DFT results

## amorphous In71Al22Zn7 oxide
r²SCAN+rVV10 results
remark: a learned potential made the glass
amorphous limit of thermal conductivity (Cahill–Pohl) at 300 K: 0.96 W m⁻¹ K⁻¹
high-temperature amorphous limit of thermal conductivity (Cahill–Pohl): 1.1 W m⁻¹ K⁻¹
longitudinal speed of sound: 5.33 km s⁻¹
shear wave speed: 2.66 km s⁻¹